Calculated properties

r²SCAN predicts that tetragonal Os5ZnGe4 (P4/mmm, no. 123) has a net magnetic moment per formula unit of 0.00 μB.
r²SCAN+U gives rhombohedral NaCo2TeO6 (R3, no. 146) a total magnetic moment of 3.0 μB per formula unit.
LDA gives tetragonal FeIr2Ni (I-4m2, no. 119) a magnetic moment per formula unit of 2.38 μB.
LDA gives hexagonal CuCoS2 (P-6m2, no. 187) (remark: another spin order may be lower) a magnetic moment of 1.59 μB per formula unit.
r²SCAN+rVV10 predicts that Li4Br3(ClO2)3 (Pm) has a net moment of 0.00 μB/formula unit.
r²SCAN gives trigonal B2SeS (P3m1, no. 156) a net magnetic moment of 0.00 μB/formula unit.
r²SCAN gives cubic LiGdCu8Sb6F48 (Fm-3m, no. 225) (remark: the magnetic order is undecided) a magnetic moment of 13.00 μB per formula unit.
PBEsol+U+SOC predicts that cubic Nd3InN (Pm-3m, no. 221) (remark: other calculations of this phase find no net moment) has a magnetic moment of 9.12 μB per formula unit.
r²SCAN predicts that cubic MgCoRhGa (F-43m, no. 216) has a magnetic moment of 0.00 μB/formula unit.
PBE gives rhombohedral FeCoPtNi (R3m, no. 160) (remark: another spin order may be lower) a total spin moment per formula unit of 5.43 μB.
r²SCAN predicts that tetragonal Na4PaF10 (P4/m, no. 83) has a total spin moment of 0.00 μB/formula unit.
r²SCAN+rVV10 gives tetragonal potassium tin triiodide (KSnI3) (P4/mbm, no. 127) a net moment per formula unit of 0.00 μB.
r²SCAN+rVV10 predicts that orthorhombic Cs2MnS2 (Ibam, no. 72) has a total magnetic moment of 0.00 μB per formula unit.
r²SCAN predicts that tetragonal Ti2ZnB2 (P4/mbm, no. 127) has a magnetic moment per formula unit of 0.00 μB.
r²SCAN gives orthorhombic Sc2Fe5SiB2 (Pbam, no. 55) a total magnetic moment of 0.00 μB per formula unit.
r²SCAN predicts that tetragonal Mg2Ir5B2As (P4/mbm, no. 127) has a total magnetic moment of 0.00 μB per formula unit.
PBE predicts that hexagonal WReTe4 (P-6m2, no. 187) (remark: another spin order may be lower) has a net magnetic moment per formula unit of 0.83 μB.
r²SCAN gives rhombohedral Na4LuO2F3 (R-3m, no. 166) a net moment of 0.00 μB/formula unit.
r²SCAN+rVV10 predicts that rhombohedral TlIn(BO3)2 (R-3, no. 148) has a net magnetic moment per formula unit of 0.00 μB.
r²SCAN gives tetragonal Pd4Ag4Au (I4/mmm, no. 139) a magnetic moment of 0.00 μB/formula unit.
r²SCAN predicts that Ti4Cu2In5 (P2/m) has a net magnetic moment per formula unit of 0.00 μB.
PBEsol gives monoclinic Mn2ReFeB4 (Pm, no. 6) (remark: another spin order may be lower) a magnetic moment per formula unit of 5.42 μB.
r²SCAN predicts that tetragonal La9In2Al (P4/mmm, no. 123) has a total magnetic moment of 1.9 μB per formula unit.
r²SCANh predicts that antiperovskite Ca3BiN (Pm-3m, no. 221) has a total magnetic moment of 0.00 μB/formula unit.
LDA predicts that cubic MnFeRhGe (F-43m, no. 216) (remark: another spin order may be lower) has a net magnetic moment of 4.03 μB/formula unit.
r²SCAN gives hexagonal Hf2SeS (P-6m2, no. 187) a magnetic moment of 0.00 μB per formula unit.
r²SCAN predicts that LiAg6Au (Fm-3m) has a net magnetic moment of 0.00 μB per formula unit.
r²SCAN+rVV10 predicts that cubic Cs2AgYCl6 (Fm-3m, no. 225) has a magnetic moment of 0.00 μB/formula unit.
r²SCAN predicts that orthorhombic Li4Lu2HfPt9Be38 (Imm2, no. 44) has a magnetic moment of 0.00 μB/formula unit.
HSE06+D3 predicts that CuOCl (Pmmn) has a magnetic moment of 0.00 μB/formula unit.
r²SCAN predicts that Pr5Ru2O12 (C2/m) (remark: 4f moments left out) has a net magnetic moment of 0.00 μB per formula unit.
r²SCAN predicts that monoclinic KTc3As2 (C2/m, no. 12) has a net magnetic moment per formula unit of 0.00 μB.